{"compound": "tetragonal BTO", "system": "Mo(Ba) center", "method": "r2SCAN with HSE06 band edges", "remark": "further charges may be stable; By its imaginary polar vibration the perfect crystal would distort at 0 K, and these numbers are for the undistorted form", "emission linewidth at 300 K for hole capture by the +3 charge state [eV]": 0.57}
{"compound": "CdSb-type zinc monoantimonide", "system": "N(Sb) center", "method": "r2SCAN with HSE06 band edges", "emission linewidth at 300 K for hole capture by the -1 charge state [eV]": 0.18}
{"compound": "BiAc2Rb3S6", "space_group": "C2/m, No. 12", "system": "Ac(Rb) center, at (x, y, z) = (0, 0.33, 0), Wyckoff 4g", "method": "r2SCAN+rVV10 with HSE06 band edges", "remark": "further charges may be stable", "emission linewidth at 300 K for hole capture by the +1 charge state [eV]": 0.54}
{"compound": "In2Se3", "space_group": "Cc", "system": "As on Se's site, site 4a at 0.18 0.08 0.39", "method": "r2SCAN+rVV10 with HSE06 band edges", "FWHM at 300 K of the luminescence from electron capture by a centre of charge 0 [eV]": 0.24}